Computed values

Task: estimate the r2SCAN+rVV10 result for SnGe4Se4Te (R3m, #160).
Answer: cell volume V (hexagonal axes) 738.8 Å³, number of formula units Z 3 and volume per atom 24.63 Å³

Task: estimate the rev-vdW-DF2 result for WMoP2I2 (P-6m2).
Answer: cell volume V 123.9 Å³ and number of formula units Z 1

Task: estimate the GGA-PBEsol result for GeSiO4 (C2, #5).
Answer: cell volume (24 atoms) 394.3 Å³

Task: estimate the r2SCAN+D4 result for BF3 (P3_121, #152).
Answer: conventional cell volume 153.6 Å³ and number of atoms in the cell 12

Q: What does PET-MAD-S 1.6 (machine-learned potential) give for SnPb2STe2 (I4/mmm, #139)?
A: The unit cell volume is 383.5 Å³, the number of formula units Z is 2 and the volume per atom is 31.96 Å³.

Task: estimate the GGA-PBEsol result for Sn3GeTe4 (R3m, #160).
Answer: unit-cell volume (hexagonal axes) 727.7 Å³, number of atoms in the cell 24 and volume per atom 30.32 Å³

Task: estimate the r²SCAN result for ZnSi2N2Br4 (P2_1, #4).
Answer: conventional cell volume 410.0 Å³ and number of atoms in the cell 18

Task: estimate the r²SCAN result for intermetallic TaRu2Be (Fm-3m, #225).
Answer: unit cell volume 216.5 Å³ and number of atoms in the cell 16

Q: What does r²SCAN give for rhombohedral Sb (R-3m, #166)?
A: The unit cell volume (hexagonal axes, 6 atoms) is 189.5 Å³ and the volume per atom is 31.58 Å³.

Q: What does r2SCAN+U give for CoBaSi2O6 (C2/c, #15)?
A: The cell volume V is 1138 Å³ and the number of formula units Z is 8.

Q: What does PET-OMAD-S (machine-learned potential) give for intermetallic Al5Ga (C2, #5)?
A: The cell volume is 541.5 Å³ and the number of formula units Z is 4.

Task: estimate the PET-OMAD-S (machine-learned potential) result for the indium gallium aluminum phosphide In3Ga2AlP6 (C222, #21).
Answer: volume of the conventional unit cell (Z = 2) 544.9 Å³

Task: estimate the r²SCAN result for the nickel indium antimonide Ni3In2Sb (P6/mmm, #191).
Answer: unit cell volume (24 atoms) 409.0 Å³

Task: estimate the r²SCAN result for LiMoO6P (Pna2_1, #33).
Answer: unit cell volume 386.3 Å³ and number of atoms in the cell 36

Task: estimate the MS-PBEl result for the tantalum tungsten boride Ta2WB6 (R-3m, #166).
Answer: unit cell volume (hexagonal axes, Z = 3) 243.9 Å³ and volume per atom 9.035 Å³

Task: estimate the r²SCAN result for intermetallic Mg2InSn2 (P4/mbm, #127).
Answer: unit cell volume (Z = 2) 248.6 Å³

Q: What does GGA-PBEsol give for intermetallic LaZr3 (P4/mmm, #123)?
A: The cell volume (Z = 1) is 98.04 Å³.

Task: estimate the r2SCAN+rVV10 result for the sodium lithium beryllium telluride NaLi3Be2Te4 (Cm, #8).
Answer: cell volume 456.5 Å³ and number of formula units Z 2

Q: What does PET-OMat-S (machine-learned potential) give for intermetallic BaSr3Ga4In4 (Pm, #6)?
A: The conventional cell volume (12 atoms) is 339.1 Å³ and the volume per atom is 28.26 Å³.

Task: estimate the r²SCAN result for Hf15Ca16TeO48 (P1, #1).
Answer: unit cell volume (80 atoms) 1021 Å³

Task: estimate the GGA-PBEsol result for MoHfCN (P3m1, #156).
Answer: volume of the unit cell 44.70 Å³ and number of formula units Z 1

Q: What does r²SCAN give for the barium strontium calcium selenide BaSr2CaSe4 (P2/m, #10)?
A: The cell volume is 249.9 Å³ and the number of atoms in the cell is 8.

Q: What does GGA-PBEsol give for the zirconium platinum gallium antimonide Zr2Pt2GaSb (I-42d, #122)?
A: The volume of the unit cell is 487.9 Å³, the number of atoms in the cell is 24 and the volume per atom is 20.33 Å³.

Task: estimate the LDA result for the cobalt nickel silicide Co3NiSi4 (R3, #146).
Answer: unit cell volume (hexagonal axes, 24 atoms) 249.5 Å³

Task: estimate the r2SCAN+rVV10 result for CrThO4(IO3)2 (P212121).
Answer: unit cell volume 814.2 Å³ and number of atoms in the cell 56

Task: estimate the r2SCAN+D3(BJ) result for the barium strontium oxide BaSr2O3 (Cmcm, #63).
Answer: volume of the conventional unit cell 429.0 Å³ and number of formula units Z 4

Q: What does r²SCAN give for the sodium copper neptunium selenide Na2Cu2NpSe4 (C2/m, #12)?
A: The volume of the unit cell is 404.5 Å³, the number of atoms in the cell is 18 and the volume per atom is 22.47 Å³.

Q: What does LDA give for Ca3Tl3Se2SCl3 (Cm)?
A: The unit cell volume (24 atoms) is 649.6 Å³ and the volume per atom is 27.07 Å³.

Q: What does r2SCAN+rVV10 give for Nd5ZnSe4 (I4/m)?
A: The volume of the conventional unit cell (Z = 2) is 532.8 Å³.

Task: estimate the GGA-PBEsol result for wurtzite LiI.
Answer: unit cell volume 127.3 Å³, number of formula units Z 2 and volume per atom 31.84 Å³

Q: What does HSE give for the cesium rubidium sodium arsenide CsRbNaAs (P6_3mc, #186)?
A: The unit cell volume (Z = 2) is 314.1 Å³ and the volume per atom is 39.26 Å³.

Task: estimate the r²SCAN result for the cesium palladium hydride Cs2PdH4 (P4_2/mnm, #136).
Answer: unit cell volume (14 atoms) 343.2 Å³